DFT results

At the r2SCAN+rVV10 level, SrBi₂Ta₂O₉(100) [Cmc2₁] covered by Ni₃S₂(101̄1) [R32] (remark: this method failed a lab check: work of separation) shows an interface separation energy of 0.84 J/m2.